Calculated properties

Ba3(BO3)As (#194), arsenic vacancy (VAs), in the growth limit that most favours this defect | r2SCAN with HSE06 band edges (remark: further charges may be stable) | defect formation energy ΔH_D,q (q = +2, E_F = E_V): -1.54 eV | defect formation energy ΔH_D,q (q = +1, E_F = E_V): -0.69 eV | defect formation energy ΔH_D,q (q = 0, E_F = E_V): 1.54 eV